Calculated properties

formula	space group	method	remark	result
trigonal Mn2Co2V2O9	P-3c1, trigonal	PBE+U	-	volume of the conventional unit cell 323.4 Å³; number of formula units Z 2
trigonal SnGe2Te3	P3m1, trigonal	r2SCAN+rVV10	-	volume of the conventional unit cell (6 atoms) 178.3 Å³; volume per atom 29.72 Å³
cubic Rh	Fd-3m, cubic	LDA	doubtful	volume of the conventional unit cell (24 atoms) 338.2 Å³; volume per atom 14.09 Å³
BaSr2Au3Zn6Ga3	Fmm2	r²SCAN	-	volume of the conventional unit cell (Z = 4) 1273 Å³
orthorhombic PdZn	Pmmn, orthorhombic	HSE	-	volume of the conventional unit cell (4 atoms) 58.58 Å³; volume per atom 14.65 Å³
monoclinic SnPt2S2Se4	C2, monoclinic	HSE06+D3(BJ)	-	volume of the conventional unit cell 382.2 Å³; number of formula units Z 2
monoclinic Ta4InGa	C2/m, monoclinic	CHGNet 0.3.0 (machine-learned potential)	doubtful: it relaxed to a cell whose proportions differ from the given one's by over 8%	volume of the conventional unit cell 218.8 Å³; number of formula units Z 2; volume per atom 18.23 Å³
rhombohedral In2Al2PSb3	R3m, rhombohedral	AM05	-	volume of the conventional unit cell (hexagonal axes) 719.7 Å³; number of formula units Z 3
Ni	-	EAM (force field)	-	volume of the conventional unit cell 43.60 Å³; number of atoms in the cell 4; volume per atom 10.90 Å³
Mg6CdO7	I4/mmm	r²SCAN	-	volume of the conventional unit cell 280.1 Å³; number of formula units Z 2
rhombohedral CeNi	R-3m, rhombohedral	HSEsol+SOC	-	volume of the conventional unit cell (hexagonal axes, Z = 3) 103.3 Å³; volume per atom 17.22 Å³
orthorhombic As2S3	Pnma, orthorhombic	r2SCAN+D3(BJ)	-	volume of the conventional unit cell 436.1 Å³; number of formula units Z 4